r²SCAN predicts that LaNi2 [P6/mmm] has a Ni–Ni nearest-neighbor distance of 2.33 Å and a distance between the nearest lanthanum and nickel atoms of 3.09 Å. the study of a defect in HSE06 (with r2SCAN's lattice and size correction) gives an I substitutional on O (I_O) in HfSrGeO5 [C2/c] a depth of the defect donor level from the conduction band edge (HSE06 hybrid functional) of 1.32 eV, an acceptor transition level of the defect above the valence band maximum (HSE06) of 4.19 eV and a distance of the deepest charge transition level from the closer band edge, calculated with HSE06 of 1.32 eV. vdW-DF-C09 predicts that YBa4SbO8 [Cmmm] has a calculated direct band gap of 3.273 eV. r²SCAN gives MgCd2O3 [Cc] a gravimetric heat capacity at constant volume (298 K) of 0.407 kJ/(kg K).